Calculated properties

At the r2SCAN level, Ni2FeGe [Fm-3m] (remark: other calculations of this phase find no net moment) shows a net magnetic moment of 3.55 μB/formula unit.
At the r2SCAN level, Y3C5 [P4/mmm] shows a total magnetic moment of 0.00 μB/formula unit.
According to r2SCAN, CoMn14Ge [Pm-3m] has a magnetic moment of 9.61 μB per formula unit.
According to PBEsol, Y6Co2B [Immm] has a total magnetic moment of 0.00 μB/formula unit.
According to r2SCAN+U, CuNa2F4 [P21/c] (remark: the magnetic order is undecided) has a magnetic moment per formula unit of 1.00 μB.
At the r2SCAN level, scheelite-type silver pertechnetate shows a magnetic moment of 0.00 μB per formula unit.
At the r2SCAN level, PtIr3FeZr [I4/mmm] shows a total spin moment of 0.00 μB per formula unit.
According to rev-vdW-DF2, NaCl-type ytterbium monophosphide has a magnetic moment of 0.00 μB per formula unit.
According to r2SCAN+rVV10, CrCoTe4 [P2/m] has a total magnetic moment per formula unit of 0.00 μB.
According to r2SCAN+U, Ta6FeMn2O18 [C2/m] has a net moment of 0.00 μB/formula unit.
At the r2SCAN level, Be2PdNi2 [I4/mmm] shows a magnetic moment of 0.00 μB/formula unit.
According to r2SCAN, SrMg2UN4 [Fmm2] has a total magnetic moment per formula unit of 0.00 μB.
According to r2SCAN+U, MnPO4 (manganic phosphate) [C2/c] has a net moment of 0.00 μB/formula unit.
At the PBEsol level, Ir2MnPr2 [C2/m] (remark: another spin order may be lower) shows a total spin moment of 3.93 μB/formula unit.
According to r2SCAN, Ni9Hf2Mg [P4/mmm] (remark: the magnetic order is undecided) has a net magnetic moment of 1.27 μB per formula unit.
At the PBEsol level, CuFe4Hf [F-43m] shows a net magnetic moment of 5.96 μB per formula unit.
At the optB88-vdW level, cubic CoSe2 [Pa-3] shows a net magnetic moment per formula unit of 0.00 μB.
According to r2SCAN+rVV10, TiSe3 (titanium triselenide) [P21/m] has a magnetic moment per formula unit of 0.00 μB.
At the r2SCAN level, Ti2Ge [P-62m] shows a total spin moment per formula unit of 0.00 μB.
At the r2SCAN+rVV10 level, RbAl(CO3)2 [R-3m] shows a total spin moment per formula unit of 0.00 μB.
At the PBEsol+SOC level, Mn2RuC6As6 [P-31m] (remark: another spin order may be lower) shows a magnetic moment of 10.00 μB per formula unit.
At the r2SCAN level, Ga3Y3Ge [Imm2] shows a magnetic moment of 0.62 μB/formula unit.
According to r2SCAN, WYN3 [C2/c] has a total magnetic moment of 0.00 μB per formula unit.
At the r2SCAN level, BeZnGa4SnGeP8 [P-421m] shows a total magnetic moment per formula unit of 0.00 μB.